Simulation summary

[DFT (PBEsol)] ordered In0.5Al0.5P0.5Sb0.25As0.25 [Pm]: conventional cell volume = 204.9 Å³, number of atoms in the cell = 8
[rVV10] W3Si4 [I4/mmm]: conventional cell volume (Z = 2) = 199.0 Å³
[HSE06 hybrid DFT] magnesium diselenite [Pbcn]: conventional cell volume (32 atoms) = 431.4 Å³
[rev-vdW-DF2] PbCd4SeTe4 [I4/mmm]: conventional cell volume (20 atoms) = 582.0 Å³, volume per atom = 29.10 Å³
[DFT (PBE)] CsCl-type YCu: conventional cell volume (2 atoms) = 41.86 Å³, volume per atom = 20.93 Å³
[revTPSS] IrIn2 [Fm-3m]: conventional cell volume = 253.4 Å³, number of formula units Z = 4
[HSE06 hybrid DFT] Mo2Cr3Fe [R-3m]: conventional cell volume (hexagonal axes) = 222.5 Å³, number of formula units Z = 3
[DFT (PBE)] BaMg2P2 [P-3m1]: conventional cell volume = 127.0 Å³, number of atoms in the cell = 5, volume per atom = 25.40 Å³
[DFT (PBEsol)] Cs6Te2SeS [P3]: conventional cell volume = 450.9 Å³, number of formula units Z = 1
[SevenNet-l3i5 (machine-learned potential)] Mn2V2GeSi [P4mm] (remark: not the ground state): conventional cell volume = 77.81 Å³, number of formula units Z = 1, volume per atom = 12.97 Å³
[DFT (PBEsol)] ZrGeO4 [Cmmm]: conventional cell volume (12 atoms) = 133.3 Å³
[PET-OMAD-S (machine-learned potential)] Zn2Sn2SbP3 [C2]: conventional cell volume (16 atoms) = 386.1 Å³
[PET-OMat-S (machine-learned potential)] HfZrTiN3 [P3m1]: conventional cell volume = 67.06 Å³, number of formula units Z = 1, volume per atom = 11.18 Å³
[DFT (PBEsol)] Y2CF [R-3m]: conventional cell volume (hexagonal axes) = 188.6 Å³, number of formula units Z = 3
[DFT (PBEsol)] cubic boron arsenide: conventional cell volume = 109.3 Å³, number of formula units Z = 4
[r2SCAN meta-GGA] Ba2Cu2Ga [P-3m1]: conventional cell volume (5 atoms) = 155.3 Å³
[r2SCAN meta-GGA] dicobalt silicide [P-62m]: conventional cell volume = 99.51 Å³, number of formula units Z = 3
[PET-OMAD-S+D3(BJ) (machine-learned potential)] AsSbSeTe2 [R3m]: conventional cell volume (hexagonal axes) = 389.9 Å³, number of atoms in the cell = 15, volume per atom = 25.99 Å³
[r2SCAN meta-GGA] SrMgSi [Pnma]: conventional cell volume (12 atoms) = 304.6 Å³
[r2SCAN+rVV10] Cs4ZnSbCl3 [P3m1]: conventional cell volume = 348.7 Å³, number of formula units Z = 1
[r2SCAN meta-GGA] ZrPtH [Cmcm]: conventional cell volume = 157.1 Å³, number of formula units Z = 4, volume per atom = 13.09 Å³
[SevenNet-0 (machine-learned potential)] calcium metaborate [Cccm]: conventional cell volume (Z = 4) = 281.5 Å³, volume per atom = 10.05 Å³
[HISS] MgHfAs2 [C2/m]: conventional cell volume = 163.9 Å³, number of atoms in the cell = 8, volume per atom = 20.49 Å³
[r2SCAN meta-GGA] ordered Sr0.5Ca0.5AuP [Imm2]: conventional cell volume = 528.3 Å³, number of atoms in the cell = 24, volume per atom = 22.01 Å³